Calculated properties

According to DFT (PBEsol), tetragonal Al2AsP (#115) has a unit-cell volume of 86.60 Å³, a number of formula units Z of 1 and a volume per atom of 21.65 Å³.
At the DFT-LDA level, BaMg2Ag4 (I4/mmm) shows a cell volume V (Z = 2) of 288.9 Å³ and a volume per atom of 20.64 Å³.
At the DFT (PBEsol) level, monoclinic NaBiS2 (sodium bismuth disulfide) (#12) shows a unit cell volume of 187.6 Å³ and a number of atoms in the cell of 8.
According to DFT (r2SCAN), hexagonal Hf2NbWC4 (#194) has a conventional cell volume (16 atoms) of 183.8 Å³ and a volume per atom of 11.49 Å³.
At the DFT (r2SCAN) level, Li2Ti6O13 (C2/m) shows a unit cell volume of 520.4 Å³, a number of formula units Z of 2 and a volume per atom of 12.39 Å³.
According to DFT (r2SCAN), orthorhombic NaLiMoO4 (#74) has a volume of the unit cell of 338.0 Å³ and a number of formula units Z of 4.
At the DFT (r2SCAN) level, trigonal AuPd2CuSn2 (#156) shows a unit cell volume (Z = 1) of 102.1 Å³.
According to rev-vdW-DF2, Hf2TaS2Se4 (Cm) has a volume of the unit cell (Z = 2) of 411.1 Å³ and a volume per atom of 22.84 Å³.
According to MACE-MPA-0+D3(BJ) (machine-learned potential), CaPb3Ga4O10 (P1) has a volume of the unit cell of 244.4 Å³, a number of atoms in the cell of 18 and a volume per atom of 13.58 Å³.
According to PET-OMat-S (machine-learned potential), trigonal Ta2NbMo3C3 (#156) has a cell volume V (Z = 1) of 119.8 Å³ and a volume per atom of 13.31 Å³.
According to DFT (r2SCAN), orthorhombic CaLuCuSe2S (#63) has a cell volume V (Z = 4) of 513.4 Å³.
At the DFT (r2SCAN) level, cubic Zr8BN7 (#225) shows a cell volume V (Z = 4) of 791.0 Å³ and a volume per atom of 12.36 Å³.
According to MACE-MPA-0 (machine-learned potential), AuCuTe (Cmcm) has a cell volume V (12 atoms) of 282.1 Å³ and a volume per atom of 23.51 Å³.
According to vdW-DF3-opt2, rhombohedral Li3H2 (#166) has a volume of the conventional unit cell (hexagonal axes, 15 atoms) of 150.6 Å³.
According to PET-MAD-S 1.6 (machine-learned potential), tetragonal PbZr3 (#139) has a cell volume V of 183.1 Å³ and a number of atoms in the cell of 8.
At the r2SCAN+rVV10 level, rhombohedral SrSn2 (#166) shows a conventional cell volume (hexagonal axes) of 598.5 Å³ and a number of formula units Z of 6.
According to B3LYP, GeO2 (C2/m) has a unit cell volume (Z = 10) of 380.4 Å³.
At the DFT (r2SCAN) level, RbTiVS4 (Cm) shows a unit cell volume of 332.5 Å³, a number of formula units Z of 2 and a volume per atom of 23.75 Å³.
At the DFT (r2SCAN) level, tetragonal La5SnGe2 (#140) shows a unit-cell volume of 1011 Å³ and a number of atoms in the cell of 32.
According to DFT (PBE), PbZn6S7 (R3m) has a unit cell volume (hexagonal axes, 42 atoms) of 919.4 Å³ and a volume per atom of 21.89 Å³.
At the r2SCAN+rVV10 level, monoclinic Na2MoO3S (#11) shows a unit cell volume (14 atoms) of 237.6 Å³.
At the DFT (r2SCAN) level, tetragonal Ni6SnS2 (#107) shows a volume of the conventional unit cell (18 atoms) of 235.1 Å³.
At the DFT (r2SCAN) level, orthorhombic Be2CON2 (#31) shows a cell volume of 173.3 Å³ and a number of formula units Z of 4.
According to DFT (PBEsol), tetragonal SrZrPd2 (#123) has a conventional cell volume of 85.61 Å³ and a number of formula units Z of 1.
At the PET-MAD-S 1.6 (machine-learned potential) level, orthorhombic PtSn4 (#68) shows a cell volume V (20 atoms) of 480.6 Å³.
At the DFT (PBE) level, tetragonal TbFe8Al4 (#139) shows a cell volume (Z = 2) of 356.5 Å³.
According to MACE-MPA-0 (machine-learned potential), tetragonal CaAg2TiS4 (#82) has a cell volume of 406.5 Å³ and a number of atoms in the cell of 16.
According to DFT (PBEsol), cubic perovskite lead zirconium oxide has a unit cell volume (Z = 1) of 70.98 Å³.
According to MACE-MPA-0 (machine-learned potential), orthorhombic Mn2STe (#26) has a unit-cell volume of 219.5 Å³ and a number of formula units Z of 2.
At the hybrid DFT (HSE06) level, monoclinic La8Bi2AsP3Te2 (#12) shows a unit cell volume (32 atoms) of 1001 Å³.
At the SevenNet-l3i5 (machine-learned potential) level, tetragonal TaFeRh6 (#123) shows a cell volume (8 atoms) of 115.3 Å³ and a volume per atom of 14.41 Å³.
At the DFT (PBEsol) level, tetragonal Hf2RuPdP2 (#115) shows a volume of the unit cell (Z = 1) of 103.7 Å³.